AgScIr₂O₆ [P-1] by r²SCAN → cell volume V 229.2 Å³, number of atoms in the cell 20
Lu₈Si₄O₁₉ [P1] by r²SCAN → unit cell volume (Z = 2) 819.0 Å³
Lu₅Sn₃ [P6₃/mcm] by r²SCAN+D4 → unit-cell volume 415.0 Å³, number of formula units Z 2
Cu₇PbSn [P4/nmm] by r²SCAN → volume of the unit cell (Z = 2) 279.9 Å³, volume per atom 15.55 Å³